Computed values

crystal & symmetry & case & functional & result \\
\hline
tetragonal Au5InTe & P4/mmm & - & DFT (r2SCAN) & real part of the dielectric constant at a wavelength of 633 nm -15; dielectric loss factor ε″ at 633 nm wavelength 15 \\
orthorhombic Ag2HgSiSe2S2 & Fmm2 & - & DFT (r2SCAN) & second-order elastic constant C11 69.1 GPa; second-order elastic constant C12 36.2 GPa; second-order elastic constant C13 47.7 GPa; second-order elastic constant C22 98.6 GPa; second-order elastic constant C23 51.9 GPa; second-order elastic constant C33 71.8 GPa \\
orthorhombic Mg3RuGa2 & Immm & - & DFT (r2SCAN) & absorptive part of the interband relative permittivity at 0.5 eV 55; absorptive part of the interband relative permittivity at 0.75 eV 36; absorptive part of the interband relative permittivity at 1 eV 24; absorptive part of the interband relative permittivity at 1.25 eV 20; absorptive part of the interband relative permittivity at 1.5 eV 17; absorptive part of the interband relative permittivity at 2 eV 17 \\
monoclinic Pd2Zn6Al & C2/m & - & DFT (r2SCAN) & intensity reflection coefficient at 450 nm 61 %; intensity reflection coefficient at 550 nm 62 %; intensity reflection coefficient at 633 nm 62 %; intensity reflection coefficient at 650 nm 63 % \\
trigonal Fe2Co3Ga & P-3m1 & (0001)-plane biaxial strain: +3%, cell clamped out of plane & DFT-PBEsol & computed band gap 0.0 eV \\
tetragonal Ni5Ga2Ge & I4/mmm & - & DFT (r2SCAN) & absorptive part of the interband relative permittivity at 3 eV 8.0; absorptive part of the interband relative permittivity at 5 eV 12 \\
tetragonal Au5InSi & P4/mmm & - & DFT (r2SCAN) & bandgap calculated with spin–orbit coupling (SOC) 0.00 eV \\
monoclinic NH4LuCl4 & C2/c & - & r2SCAN+rVV10 & Vzz(N) -0.62 ×10²¹ V/m²; asymmetry parameter of the electric field gradient at N 0.57; N quadrupolar coupling magnitude 0.304 MHz; frequency of the uppermost N NQR line 0.272 MHz; Vzz(Lu) 8.76 ×10²¹ V/m²; asymmetry parameter of the electric field gradient at Lu 0.68 \\